DFT results

Within WC, SnHf2 in #139 is found to have a DOS within ~0.4 eV of EF of 0.638 states/eV per atom. RaB2H6 in #160 was studied in r²SCAN+rVV10, where its avg. Bader charge (Ra) equals 1.63 e, its avg. Bader charge (B) equals 1.16 e and its avg. Bader charge (H) equals -0.66 e. Within r²SCAN+rVV10, NdSe(100) [Fm-3m] deposited on TiSe2(0001) [P-3m1] is found to have a work of separation (WoS) of 1.56 J/m^2, a closest atomic contact across the interface of 2.88 Å and a work function difference (NdSe minus TiSe2) of -2.99 eV. C22H20Ag2F6N4O6S2 in #2 was studied in r²SCAN+rVV10, where its me* at 9° from the (010) plane normal equals 10 m_0, its electron effective mass at 6° from the c axis equals 19 m_0 and its electron m* at 8° relative to the a axis equals 31 m_0.